Simulation summary

r²SCAN gives NiCu2GeS4 (#5) a magnetic moment of 0.00 μB per formula unit.

r²SCAN+rVV10 predicts that BiAl4Sb3 (#121) has a magnetic moment of 0.00 μB per formula unit.

r²SCAN gives V2OsO6 (P42/mnm) (remark: other calculations of this phase find no net moment) a magnetic moment of 4.82 μB per formula unit.

HSE gives Fe2Sr2OS2Cl2 (#139) (remark: another spin order may be lower) a magnetic moment of 8.00 μB per formula unit.

r²SCAN+rVV10 gives barium tantalum oxynitride (BaTaO2N) (#63) a magnetic moment of 0.00 μB per formula unit.

r²SCAN predicts that AgZnSi3AsP4 (P1) has a magnetic moment of 0.00 μB per formula unit.

r²SCAN+rVV10 predicts that Sc6Ge7Br14Cl18 (#1) has a magnetic moment of 0.00 μB per formula unit.

r²SCAN+U predicts that lutetium cobaltite (LuCoO3) (#11) has a magnetic moment of 0.00 μB per formula unit.

r²SCAN predicts that Li2V3InO8 (C2/m) (remark: another spin order may be lower) has a magnetic moment of 4.00 μB per formula unit.

r²SCAN gives Ir3Y2Ge5 (#72) a magnetic moment of 0.00 μB per formula unit.

r²SCAN+U gives BaCu(PO4)Cl (P212121) a magnetic moment of 0.00 μB per formula unit.

HSE gives W2Ti3O12 (#60) a magnetic moment of 0.00 μB per formula unit.

r²SCAN gives Ir2NiSc4 (#166) a magnetic moment of 0.00 μB per formula unit.

r²SCAN+rVV10 predicts that Ta3SiTe6 (#62) has a magnetic moment of 0.00 μB per formula unit.

r²SCAN gives AgRuCoScSr (#2) (remark: the magnetic order is undecided) a magnetic moment of 2.08 μB per formula unit.

r²SCAN predicts that Nb2BN (#63) has a magnetic moment of 0.00 μB per formula unit.

r²SCAN gives NiFeBaP2 (#22) a magnetic moment of 0.00 μB per formula unit.

r²SCAN gives Y7As3 (#186) a magnetic moment of 1.2 μB per formula unit.

PBE+U gives V3SiO8 (#23) (remark: another spin order may be lower) a magnetic moment of 3.0 μB per formula unit.

LDA predicts that HfCoNiSi2 (I-4m2) has a magnetic moment of 0.00 μB per formula unit.

r²SCAN+U gives ScMnSm2O6 (#2) (remark: 4f moments left out) a magnetic moment of 0.00 μB per formula unit.

r²SCAN predicts that ZrTiCrN3 (#107) (remark: another spin order may be lower) has a magnetic moment of 2.44 μB per formula unit.

GGA-PBE predicts that 1T-vanadium disulfide has a magnetic moment of 0.00 μB per formula unit.

r²SCAN gives AgYSe2 (#19) a magnetic moment of 0.00 μB per formula unit.